First-principles data

- Sc3CuGa5 (space group P-62m): HSE06 density of states within about 0.2 eV of the Fermi energy 0.363 states/eV per atom
- La2Ni4InSi3 (space group P-4m2): r2SCAN-L density of states within about 0.2 eV of the Fermi energy 0.690 states/eV per atom
- Ti2Pd2In (space group P4/mbm), (100) surface, 3.7 Å film: r2SCAN+SOC density of states within about 0.2 eV of the Fermi energy 1.360 states/eV per atom
- Hf3Co2Cu3 (space group P-62m): r2SCAN+rVV10 density of states within about 0.2 eV of the Fermi energy 0.725 states/eV per atom
- IrRhSn4 (space group P4/mmm): MS-B86bl density of states within about 0.2 eV of the Fermi energy 0.380 states/eV per atom
- YZrZn2, (110) thin film, ~7 Å thick, indexed on the ordered crystal's axes, outermost Y replaced by Dy: PBEsol density of states within about 0.2 eV of the Fermi energy 1.959 states/eV per atom, spin polarisation of the electronic states near the Fermi level -50.16 %, largest single-site spin moment (m_max) 4.571 Bohr magnetons
- LuMn2Si2 (space group I4/mmm): PBEsol+SOC density of states within about 0.2 eV of the Fermi energy 0.516 states/eV per atom, largest single-site spin moment (m_max) 1.751 Bohr magnetons, maximum absolute m_orb over all atomic sites 0.025 Bohr magnetons
- CV2 (space group P-3m1), +1.2% uniaxial strain along [11-20]: r2SCAN density of states within about 0.2 eV of the Fermi energy 0.489 states/eV per atom, average band velocity magnitude at E_F 3.333 10⁵ m/s, ΔE vs. the undeformed cell 2.220 meV per atom, axial stress under uniaxial loading (tensile positive) -0.683 GPa